First-principles data

According to r²SCAN+U, a (1 0 0) slab of tetragonal CuReO₄ (copper(I) perrhenate) [I4̄] has a surface energy of 0.1 J m⁻².
According to r2SCAN meta-GGA, a (1 0 0)-oriented tetragonal ZnBeTe₂ surface [P4̄m2] has a surface energy of 0.4 J m⁻².
According to r²SCAN+rVV10, a (0 1 0)-oriented orthorhombic Cs₃AsSe₄ surface [Pnma] (outermost layer Cs, subsurface Se) has a surface energy of 0.2 J m⁻².
According to r2SCAN meta-GGA, a (1 1 0)-oriented cubic Ag₇Cd surface [Fm3̄m] has a surface energy of 1.0 J m⁻².
According to r²SCAN+rVV10, the (11-20) surface of hexagonal YGaO3 [P63cm] has a surface energy of 1.1 J m⁻².
At the r2SCAN meta-GGA level, a (0 1 0)-oriented monoclinic PdAuBi₄ surface [P2₁/c] (13.6 Å thick) shows a surface energy of 0.4 J m⁻².
At the r²SCAN+rVV10 level, a (011̄8)-oriented rhombohedral CuSnCl₃ surface [R3̄c] shows a surface energy of 0.2 J m⁻².
At the r²SCAN+rVV10 level, a (1 0 2)-oriented tetragonal Rb₅PdO₂Te surface [P4/mmm] (remark: perhaps lowered by a distortion) shows a surface energy of 0.4 J m⁻².
According to r2SCAN meta-GGA, a (0 1 0)-oriented orthorhombic KAuSn surface [Pnma] has a surface energy of 0.3 J m⁻².
At the r²SCAN+rVV10 level, the (20-21) surface of Li2MgB3 [P63/mmc] shows a surface energy of 1.1 J m⁻².
At the r2SCAN meta-GGA level, a (1 0 0)-oriented orthorhombic ThCr₂B₆ surface [Immm] (outermost layer ThCr₂B₆, subsurface ThCr₂B₆) shows a surface energy of 2.9 J m⁻².
According to optB88-vdW, the (110) surface of V3Ir [Fm-3m] (4.2 Å film) (remark: doubtful: it includes the strain energy of another functional's geometry) has a surface energy of 2.9 J m⁻².